Calculated properties

Formula, Space group, Functional, Result
GeMn2Zn, P4/mmm, r2SCAN, magnitude of e²qQ/h at the Zn site 13.6 MHz; highest nuclear quadrupole resonance frequency of zinc 4.08 MHz; electric field gradient V_zz at Ge -2.59 ×10²¹ V/m²; asymmetry parameter η of the Ge EFG tensor 0.00; magnitude of e²qQ/h at the Ge site 12.3 MHz; highest nuclear quadrupole resonance frequency of germanium 2.04 MHz
MgMn2AsO4, C2/c, r2SCAN+U, magnitude of e²qQ/h at the As site 251 MHz; highest nuclear quadrupole resonance frequency of arsenic 126 MHz